DFT results

formula  space group  method  result
hexagonal Ga3CuMg3Ge2  #189  r2SCAN+SOC  unit-cell volume (9 atoms) 156.1 Å³
tetragonal ordered Si0.5Ge0.5  #119  RPBE  volume of the conventional unit cell 270.8 Å³; number of atoms in the cell 12
orthorhombic Zn3Te2S  #36  DFT (r2SCAN)  unit cell volume 606.4 Å³; number of atoms in the cell 24
2H-LiNbS2  P63/mmc  r2SCAN+rVV10  volume of the conventional unit cell (Z = 2) 125.4 Å³